DFT results

When gold tantalum sulfide (AuTaS<sub>2</sub>) (No. 187) is calculated with HSE06 hybrid DFT, the calculated electronic band gap E<sub>g</sub> with SOC included is 0.00 eV.

When intermetallic Sc<sub>3</sub>Ir<sub>2</sub>Cu (No. 123) is calculated with r2SCAN meta-GGA, the absorptive part of the interband relative permittivity at 0.5 eV is 35, the absorptive part of the interband relative permittivity at 0.75 eV is 35, the absorptive part of the interband relative permittivity at 1 eV is 47, the absorptive part of the interband relative permittivity at 1.25 eV is 34, the absorptive part of the interband relative permittivity at 1.5 eV is 25 and the absorptive part of the interband relative permittivity at 2 eV is 12.

We ran r²SCAN+rVV10 on thallium plutonium tin selenide (Tl<sub>2</sub>PuSnSe<sub>4</sub>) (No. 10) and found that its N(E<sub>F</sub>) including spin-orbit coupling is 0.47 per eV per atom.

We ran dielectric-dependent PBE0 on Ta<sub>0.8</sub>Nb<sub>0.2</sub>O<sub>1.52</sub>N<sub>0.65</sub>/monolayer MoS<sub>2</sub> (remark: a learned potential made the glass; this method failed its lab check) and found that its calculated E<sub>g</sub> (insulator) is 3.644 eV.

We ran r2SCAN meta-GGA on Ag2B2Se3S (C2) (at 300 K) and found that its median mean free path (MFP) of heat-conducting phonons is 2.0 nm, its median phonon group velocity (heat-carrying modes) is 1.4 km s⁻¹ and its median τ of heat-carrying phonons is 1.7 ps.

When intermetallic Hf<sub>2</sub>NiIr<sub>5</sub> (No. 55) is calculated with r2SCAN meta-GGA, the N(E<sub>F</sub>) including spin-orbit coupling is 0.59 per eV per atom and the cohesive energy including spin-orbit coupling is 6.85 eV/atom.

We ran r2SCAN meta-GGA on intermetallic SrCa<sub>2</sub>Zn<sub>2</sub> (No. 65) and found that its magnitude of the Ca quadrupole coupling constant is 1.37 MHz, its highest ν<sub>NQR</sub>(Ca) is 0.293 MHz, its EFG tensor eigenvalue V<sub>zz</sub> for Zn is -3.06 ×10²¹ V/m², its asymmetry parameter of the electric field gradient at Zn is 0.46, its magnitude of the Zn quadrupole coupling constant is 9.04 MHz and its highest ν<sub>NQR</sub>(Zn) is 2.61 MHz.

We ran r2SCAN meta-GGA on Ca6SnO8 (Fm-3m) and found that its shear modulus is 70.7 GPa, its modulus of elasticity is 174 GPa, its Poisson ratio is 0.23, its theoretical density is 3.75 g/cc, its modulus of hydrostatic compression is 108 GPa and its universal anisotropy index A^U is 0.01.

When cesium thorium chloride (Cs<sub>2</sub>ThCl<sub>6</sub>) (No. 164) is calculated with r²SCAN+rVV10 and r²SCAN, the ν of the strongest IR band is 260 1/cm, the maximum IR mode intensity is 623 km/mol, the total integrated IR intensity is 1193 km/mol and the highest polar longitudinal optical phonon frequency is 298 1/cm.

When a-Si<sub>0.5</sub>Al<sub>0.4</sub>B<sub>0.1</sub>O<sub>1.026</sub>N<sub>0.483</sub> is calculated with r²SCAN with HSE06's shift (remark: a learned potential made the glass), the calculated band gap energy by the Tauc method is 5.53 eV and the index of refraction at 633 nm is 1.717.

When ZrSiO<sub>4</sub> (No. 141) is calculated with HSE06 hybrid DFT, the calculated band gap is 6.45 eV. In the lab, it shows a band gap of 6.5 eV (body-centred tetragonal, approximate).

We ran r²SCAN+U on Ba2CrTiO6 (I4/mmm) and found that its magnetic moment per atom is 0.00 μ_B/atom.

We ran r²SCAN+U on iron titanium oxide (Fe<sub>2</sub>Ti<sub>2</sub>O<sub>7</sub>) (No. 12) and found that its theoretical density is 4.61 g/cc and its energy above the lowest-energy combination of other phases is 38 meV per atom.

We ran r2SCAN meta-GGA on La<sub>2</sub>O<sub>2</sub>(SO<sub>4</sub>) (No. 15) and found that its maximum phonon wavenumber is 1206 1/cm, its zone-center wavenumber ν<sub>LO</sub> of the highest longitudinal mode is 1205 1/cm, its average phonon frequency is 409 1/cm, its first-moment Debye temperature is 785 K, its largest phonon band gap is 332 1/cm and its zero-point energy correction is 76.1 meV per atom. Experimentally, it has a Debye temperature of 360 K (powder, calorimetric, common value for Y, La and Eu compounds, +/-50 K, heat-pulse calorimetry).

We ran r2SCAN meta-GGA on calcium iridium copper silicide (Ca<sub>2</sub>Ir<sub>3</sub>CuSi<sub>4</sub>) (No. 115) and found that its magnitude of the Cu quadrupole coupling constant is 20.4 MHz and its highest ν<sub>NQR</sub>(Cu) is 10.2 MHz.

When amorphous 85Ta<sub>2</sub>O<sub>5</sub>·15La<sub>2</sub>O<sub>3</sub> is calculated with r²SCAN+rVV10 (remark: a learned potential made the glass; this method failed its lab check; its conductivities tend to be low), the harmonic Allen-Feldman heat conductivity at 300 K is 0.643 W/mK and the thermal diffusivity at 300 K is 0.298 mm²/s.

When a sheet of Nb<sub>3</sub>TeCl<sub>7</sub> (No. 164) (N = 2 layers) is calculated with PET-OMAD-S+D3(BJ) (machine-learned potential), the energy of cleavage is 0.41 J m-2.

When Cu3Ag (P4/nmm) is calculated with r2SCAN meta-GGA, the theoretical density is 9.59 g/cc, the energy above the lowest-energy combination of other phases is 57 meV per atom, the crystal binding energy relative to isolated atoms is 3.58 eV/atom and the electronic DOS g(E<sub>F</sub>) is 0.29 per eV per atom.

When cesium potassium silver oxide (CsK<sub>2</sub>AgO<sub>2</sub>) (No. 139) is calculated with r²SCAN+rVV10, the magnitude of the K quadrupole coupling constant is 10.3 MHz, the highest ν<sub>NQR</sub>(K) is 5.15 MHz, the EFG tensor eigenvalue V<sub>zz</sub> for Ag is -27.1 ×10²¹ V/m², the asymmetry parameter of the electric field gradient at Ag is 0.00, the EFG tensor eigenvalue V<sub>zz</sub> for O is 8.91 ×10²¹ V/m² and the asymmetry parameter of the electric field gradient at O is 0.00.

When ordered Ba<sub>0.25</sub>Sr<sub>0.75</sub>Au (No. 229) is calculated with r2SCAN meta-GGA, the calculated electronic band gap E<sub>g</sub> with SOC included is 0.00 eV.

We ran HSE06 + spin-orbit coupling on Cd0.1875Mg0.8125S0.6875Te0.3125/Hg0.4375Mg0.5625Se on Hg0.625Cd0.375S(001) and found that its E<sub>c</sub>(Hg<sub>0.4375</sub>Mg<sub>0.5625</sub>Se) - E<sub>c</sub>(Cd<sub>0.1875</sub>Mg<sub>0.8125</sub>S<sub>0.6875</sub>Te<sub>0.3125</sub>) is -1.10 eV, its E<sub>v</sub>(Cd<sub>0.1875</sub>Mg<sub>0.8125</sub>S<sub>0.6875</sub>Te<sub>0.3125</sub>) - E<sub>v</sub>(Hg<sub>0.4375</sub>Mg<sub>0.5625</sub>Se) is 0.122 eV, its calculated E<sub>g</sub>(Cd<sub>0.1875</sub>Mg<sub>0.8125</sub>S<sub>0.6875</sub>Te<sub>0.3125</sub>) is 2.51 eV and its calculated E<sub>g</sub>(Hg<sub>0.4375</sub>Mg<sub>0.5625</sub>Se) is 1.54 eV.

When Pb on Bi's site in Bi2O2Se (C2/c) (in the growth that favours it most) is calculated with r²SCAN+rVV10 with HSE06 band edges, the ΔE<sub>f</sub>(q = +1) with the Fermi energy at the VBM is -0.10 eV, the ΔE<sub>f</sub>(q = 0) with the Fermi energy at the VBM is 1.19 eV and the ΔE<sub>f</sub>(q = -1) with the Fermi energy at the VBM is 1.42 eV.

When Sc<sub>5</sub>GeS<sub>5</sub> (No. 12) is calculated with r2SCAN meta-GGA, the elongation of the equilibrium crystal habit is 1.02, the flatness of the equilibrium crystal shape is 1.1, the surface area fraction of the dominant form on the equilibrium crystal shape is 36 %, the area-averaged γ of the equilibrium crystal shape (ECS) is 0.672 J m-2, the 5 nm particle formation energy is -1.855 eV/atom and the equilibrium crystal shape (ECS) sphericity Ψ is 0.82.

We ran r2SCAN meta-GGA on a germanium-on-tin substitution in tin indium oxide (SnInO<sub>4</sub>) (No. 119) (1/5 substitution) and found that its electronic DOS in a window of about ±0.4 eV centered on the Fermi energy is 0.927 states/eV per atom.

We ran r2SCAN meta-GGA on Tb(SeO<sub>3</sub>)Cl (No. 62) and found that its shear modulus is 21.4 GPa, its modulus of elasticity is 55.1 GPa, its Poisson ratio is 0.29, its theoretical density is 4.74 g/cc, its modulus of hydrostatic compression is 33.0 GPa and its universal anisotropy index A^U is 6.0.

When MgHg3Se4 (I-42m) is calculated with r²SCAN + spin-orbit coupling (remark: The undoped crystal's own electrons and holes change the coefficient by 10 μV/K or more up to 10¹⁹ per cm³ at 600 K and up to 10²⁰ at 900 K, and the second set's often at heavier doping and lower temperature too. Those values, of which some even have their sign reversed, hang on the gap, and on giving electrons and holes the same relaxation time. r2SCAN usually makes a gap too narrow. HSE06 gives these bands a gap of 0.69 eV), the intrinsic Seebeck coefficient at 300 K with DOS scattering is -345 uV/K, the intrinsic Seebeck coefficient at 600 K with DOS scattering is -156 uV/K and the intrinsic Seebeck coefficient at 900 K with DOS scattering is -103 uV/K.

When the (001) facet of ZrSe<sub>2</sub>S (No. 11) (2 Se termination above Zr, from the bulk band edges) is calculated with HSE06 hybrid DFT, the conduction band minimum below the vacuum level is 4.88 eV.

When ordered Cr<sub>3</sub>Ga<sub>0.5</sub>Al<sub>0.5</sub> (No. 200) is calculated with r2SCAN meta-GGA, the shear modulus is 70.9 GPa, the modulus of elasticity is 168 GPa, the Poisson ratio is 0.19, the theoretical density is 5.88 g/cc, the modulus of hydrostatic compression is 90.1 GPa and the universal anisotropy index A^U is 0.00.

When the (001) facet of intermetallic CaHfIr (No. 129) is calculated with r2SCAN meta-GGA, the r2SCAN-calculated energy of nondissociative adsorption of H<sub>2</sub>O is -0.83 eV.

When yttrium iridium germanide (Y<sub>3</sub>Ir<sub>2</sub>Ge<sub>3</sub>) (No. 63) is calculated with r2SCAN meta-GGA, the optical absorption per unit volume of a small spherical particle in water between 400 and 700 nm is 14 μm²/μm³ and the optical absorption per unit volume of a small spherical particle in water between 700 and 1350 nm is 6.6 μm²/μm³.

When a rhenium-on-molybdenum substitution in ordered W<sub>0.5</sub>Mo<sub>0.5</sub>TeSe (No. 187) is calculated with DD-RSH-CAM (remark: further charges may be stable), the donor level (+/0) above E<sub>v</sub> is 1.01 eV and the donor level (+/0) below E<sub>c</sub> is 0.03 eV.

We ran SevenNet-l3i5 (machine-learned potential) on ordered Hf<sub>0.25</sub>Zr<sub>0.5</sub>Ti<sub>0.25</sub>N (No. 47) and found that its formation enthalpy is -1.71 eV/atom.